Compound & Symmetry & Theory & Result \\
\hline
YGaAl2N4 & C2/m & SevenNet-0 (machine-learned potential) & cell volume V (16 atoms) 169.5 Å³ \\
MnNi3Lu2Ge4 & P-4m2, no. 115 & MACE-MPA-0 (machine-learned potential) & unit cell volume (10 atoms) 160.9 Å³ \\
CeNa8O6 & R-3, no. 148 & r2SCAN meta-GGA & volume of the conventional unit cell (hexagonal axes, 45 atoms) 614.2 Å³ \\
BaHBr & P4/nmm & r²SCAN+rVV10 & unit-cell volume 149.6 Å³; number of atoms in the cell 6 \\
TiTaCo & Fddd & r2SCAN meta-GGA & unit cell volume 719.0 Å³; number of atoms in the cell 48; volume per atom 14.98 Å³ \\
CdLiCl3 & Pm-3m, no. 221 & DFT-LDA & unit-cell volume (5 atoms) 129.1 Å³ \\
Mg4H7F & Amm2, no. 38 & PET-MAD-S 1.6 (machine-learned potential) & volume of the conventional unit cell 243.6 Å³; number of formula units Z 2 \\
FeB-type TiSi & Pnma, no. 62 & vdW-DF2 & cell volume 124.8 Å³; number of formula units Z 4 \\